First-principles data

InMgLi (space group Cmcm, no. 63), spin-orbit: if heavy by phonons alone in r2SCAN, at 300 K → intrinsic (phonon-limited) resistivity ρ_e-ph at T = 300 K (r²SCAN plus SOC correction, if any) 11.98 μΩ-cm, electronic mean free path ℓ at T = 300 K from r²SCAN, with any spin–orbit coupling correction included 11.4 nm